Simulation summary

[rev-vdW-DF2] zinc-blende copper(I) fluoride: total spin moment = 0.00 μB per formula unit
[r2SCAN+SOC] TiTaFeIr in F-43m: net magnetic moment = 1.65 μB per formula unit
[DFT-PBEsol] Co4Fe3Ni in P-4m2, No. 115 (remark: another spin order may be lower): magnetic moment per formula unit = 14.50 μB
[DFT-PBEsol] PtNi in Pmmn, No. 59: magnetic moment = 1.07 μB per formula unit
[DFT-HSE06] AlCrRh4Ga2 in P4/mmm, No. 123: total magnetic moment per formula unit = 0.00 μB
[DFT (LDA)] CrMnPt6 in P4/mmm, No. 123 (remark: other calculations of this phase find no net moment): net moment = 6.50 μB/formula unit
[AM05] Cs2IrF6 in Fm-3m (remark: another spin order may be lower): total magnetic moment = 1.00 μB per formula unit
[DFT-r2SCAN] ZrCoIn in Pmma, No. 51: net moment per formula unit = 0.00 μB
[revTPSS] Mn3Al4 in Immm, No. 71: magnetic moment per formula unit = 0.00 μB
[r2SCAN+rVV10] Ti5Bi in Cmmm, No. 65: total spin moment = 0.00 μB/formula unit
[DFT-r2SCAN] Ca2CuF8 in C2/m, No. 12: magnetic moment = 0.00 μB/formula unit
[DFT-r2SCAN] TlNi2S2 in I4/mmm: magnetic moment = 0.00 μB per formula unit